DFT results

Crystal & Symmetry & Functional & E_form(RPA) normalised by the number of H atoms [eV] \\
\hline
Cs2H6Pt & Fm-3m & derived from the RPA on formation and cohesion (on r²SCAN's orbitals) & -0.59 \\